DFT results

Task: estimate the r2SCAN result for Cu7Zn2Al (Amm2, #38).
Answer: volume 12.0 Å³ per atom

Q: What does r2SCAN give for CePdSb (P63/mmc, #194)?
A: The energy above hull is 0.0 meV/atom, the cohesive energy is 4.73 eV/atom, the density is 8.20 g/cm³ and the formation energy with spin-orbit coupling is -1.182 eV/atom.

Task: estimate the HSE06 result for S substituting for N in Ti3InN (Cmmm) (1 in 6).
Answer: substitution energy 1.78 eV

Task: estimate the r²SCAN+rVV10 result for C10H10ClFN2OS (P-1).
Answer: electron density of states mass 11 m_e, effective density of conduction states at 300 K 8.8e+20 per cm³, distance to the next conduction band 0.13 eV, hole mass 28 m_e, hole density of states mass 15 m_e and effective density of valence states at 300 K 1.5e+21 per cm³

Q: What does r2SCAN give for LiNdTi2O6 (Pmc21, #26)?
A: The energy of formation is -3.35 eV per atom.

Q: What does WC give for La3Ga2 (I4/mmm, #139) ((001)-plane biaxial strain: -3%)?
A: The density of states within about 0.2 eV of the Fermi level is 1.050 states/eV per atom, the energy relative to the unstrained cell is 4.367 meV/atom and the mean in-plane stress, positive in tension is -0.745 GPa.

Task: estimate the r²SCAN+U result for Sr2MgWO6 (I4/m, #87).
Answer: energy of formation -3.01 eV per atom

Task: estimate the r2SCAN result for Be2HgZnSe4 (Cm, #8).
Answer: hole mass (harmonic mean over directions) 0.352 m_e